First-principles data

Calculations on lanthanum scandium oxide (La$_{3}$Sc$_{5}$O$_{12}$) [Ia$\bar{3}$d] with r2SCAN yield a mean LO phonon frequency ω$_{LO}$ of 65 meV.

Calculations on IrPSe [Pca21] with r2SCAN yield a mean LO phonon frequency ω$_{LO}$ of 44 meV.